DFT results

SrYNi<sub>2</sub>P<sub>2</sub> (P-3m1, #164) was studied in r²SCAN, where its average partial charge on strontium by Bader partitioning equals 1.37 e, its average partial charge on yttrium by Bader partitioning equals 1.80 e, its average partial charge on nickel by Bader partitioning equals -0.35 e and its average partial charge on phosphorus by Bader partitioning equals -1.23 e. B20 NiSi (P213) was studied in PET-OMAD-S (machine-learned potential), where its lowest optical phonon frequency at Γ (imaginary shown as negative) equals 118.2 cm-1. Within r²SCAN, CsRbC2 (Pnma) is found to have an electron effective mass along b of 1.0 m_0, an electron effective mass along a of 1.1 m_0 and an electron effective mass along [001] of 4.2 m_0. Within GGA-PBEsol, a thin (0001)-oriented layer of Co<sub>2</sub>Se<sub>3</sub> (thickness ≈ 10 Å, Fe substituted for the outermost Co) is found to have a theoretical band gap E<sub>g</sub> of 0.00 eV.